First-principles data

crystal	space group	theory	result
rhombohedral ordered MgSe$_{0.8}$Te$_{0.2}$	#160	PET-MAD-S 1.6 (machine-learned potential)	unit cell volume (hexagonal axes, 30 atoms) 832.2 Å³; volume per atom 27.74 Å³
TlGaSeTe	P-6m2	PBE+D3(BJ)	unit cell volume (8 atoms) 243.8 Å³
cubic Pt$_{3}$Ho	#221	r²SCAN0	unit cell volume (4 atoms) 66.56 Å³
In3Ga2As2Sb3	Cm	GGA-PBEsol	unit cell volume 590.8 Å³; number of formula units Z 2
cubic Co$_{2}$MnTa	#225	MACE-MPA-0 (machine-learned potential)	unit cell volume (16 atoms) 210.8 Å³; volume per atom 13.17 Å³
monoclinic Li$_{3}$VSiO$_{7}$C	#11	r²SCAN+U	unit cell volume 261.8 Å³; number of atoms in the cell 26; volume per atom 10.07 Å³
trigonal MgRaAsH	#156	GGA-PBEsol	unit cell volume (4 atoms) 92.13 Å³; volume per atom 23.03 Å³
tetragonal Cu$_{2}$EuSi$_{2}$	#139	r²SCAN	unit cell volume 164.2 Å³; number of atoms in the cell 10; volume per atom 16.42 Å³